crystal & space group & system & experiment & functional & calculated band gap [eV] \\
\hline
Mg$_{2}$Si$_{2}$PSbAs$_{2}$ & C2 & (001) plane strained biaxially by +1.5% & - & PBEsol & 0.86 \\
CdSe & P42/mnm & +3% biaxial strain in the (100) plane & unstrained CdSe (P63mc): band gap 1.8 eV (295 K) & HSE06 & 1.48 \\
W$_{2}$MoReSe$_{8}$ & Imm2 & (010) plane strained biaxially by +2% & - & vdW-DF3-opt1 & 0.00 \\
KNaTeF6 & P312 & - & - & HSE06 & 5.23 \\
UZrS$_{3}$ & Pnma & - & - & r2SCAN & 0.00 \\
Sr$_{2}$LaAu & P4mm & - & - & r2SCAN & 0.00 \\
NiAsP & P2$_{1}$3 & - & - & r2SCAN & 0.00 \\
MgSn$_{4}$Se$_{5}$ & C2/m & - & - & r2SCAN & 0.17 \\
barium hexafluorostannate & Fm$\bar{3}$m & (001) face, 9.1 Å slab & - & TASK & 8.05 \\
Li$_{3}$Ce$_{2}$YSe$_{6}$ & C2/m & - & - & HSE06 & 2.49 \\
Ba$_{2}$Pd$_{4}$AuSb$_{3}$ & P$\bar{4}$m2 & - & - & r2SCAN & 0.00 \\
ZnAlP2N5 & Cm & - & - & HSE06 & 4.01 \\